Computed values

formula, space group, case, method, result
tetragonal Co₄BaB₄, #86, -, r²SCAN, n(Ba 5p) per atom summed over filled states 5.9; barycentre of the filled part of the Ba 5p band referenced to the Fermi energy -12.46 eV; n(Co 3d) per atom summed over filled states 7.8; barycentre of the filled part of the Co 3d band referenced to the Fermi energy -2.26 eV; n(B 2p) per atom summed over filled states 2.7; barycentre of the filled part of the B 2p band referenced to the Fermi energy -4.03 eV
monoclinic Gd₅As₂O₁₀I, #12, -, r²SCAN, nearest-neighbour bond length d(As–O) 1.74 Å; nearest-neighbour bond length d(Gd–O) 2.24 Å; nearest-neighbour bond length d(O–I) 3.19 Å
monoclinic C₄H₁₂Cl₄S₂Sn, #14, -, r2SCAN+rVV10, energy above the convex hull 0.0 meV atom⁻¹; crystal binding energy relative to isolated atoms 3.65 eV per atom; D_calc 2.11 g/cm3; energy of formation including the spin-orbit interaction -0.439 eV per atom
tetragonal InZnSc₂, #123, -, r²SCAN, R at λ = 450 nm 49 %; R at λ = 550 nm 53 %; R at λ = 633 nm 54 %; R at λ = 650 nm 55 %
C10H10Br2N2, P-1, at 1 GPa, r2SCAN+D3(BJ), atomic volume 11 Å³/atom
monoclinic In₃Ta₄Zr₂C₃, #15, -, r²SCAN, principal EFG component Vzz at the Zr site 3.87 ×10²¹ V/m²; EFG asymmetry parameter η at the Zr site 0.47; Zr NQCC (absolute value) 16.5 MHz; Zr NQR frequency ν_NQR (highest line) 4.75 MHz
TmCo2Ga3, Cmcm, (010) surface, r²SCAN, surface energy σ 1.2 J/m2
trigonal Al₃PAsSb, #156, -, r²SCAN, calculated lowest direct band-gap energy E_dir 1.138 eV
tetragonal Nb₅Ge₃, -, -, r²SCAN, superconducting gap Δ 0.090 meV; London penetration length 63 nm; coherence length 760 nm; renormalized Sommerfeld coefficient γ0(1 + λep) 11 mJ/(K² mol of formula units); density of states at the Fermi level for both spins 0.42 per eV per atom; plasma frequency ωp 3.7 eV
tetragonal ordered RuGe₀.₅Si₀.₅, #123, -, r²SCAN, principal EFG component Vzz at the Ru site 0.51 ×10²¹ V/m²; EFG asymmetry parameter η at the Ru site 0.00; Ru NQCC (absolute value) 5.68 MHz; Ru NQR frequency ν_NQR (highest line) 1.70 MHz; principal EFG component Vzz at the Ge site 0.77 ×10²¹ V/m²; EFG asymmetry parameter η at the Ge site 0.00
orthorhombic PbNaBr₂Cl, #63, -, r2SCAN+rVV10, energy above the convex hull 12 meV atom⁻¹; crystal binding energy relative to isolated atoms 3.18 eV per atom; D_calc 5.15 g/cm3; energy of formation including the spin-orbit interaction -1.417 eV per atom
1T-HfS2, P-3m1, at 600 K, r2SCAN+rVV10, median group velocity of heat-carrying phonons along the direction of highest thermal conductivity 2.6 km/s; median heat-carrier lifetime in the most thermally conductive direction 11 ps
tetragonal SrSbSe₂F, #129, -, HSE06 with spin–orbit coupling, "Seebeck coefficient S (undoped, DOS scattering, 600 K) 40 μV K⁻¹; Seebeck coefficient S (undoped, DOS scattering, 900 K) 44 μV K⁻¹"
monoclinic Al₂Ga₈Zn, #12, -, r²SCAN, hyperbolic window width 0.00 eV; average interband dielectric loss factor ε″ over the 800–2500 nm band 118
rhombohedral Pb₃SrS₄, #166, -, r²SCAN, heat of formation -1.1 eV per atom
cubic BiIrTi₆, #200, -, r²SCAN, modulus of rigidity 53.8 GPa; E 143 GPa; negative ratio of transverse to axial strain 0.33; D_calc 8.44 g/cm3; incompressibility K 139 GPa; A^U 0.33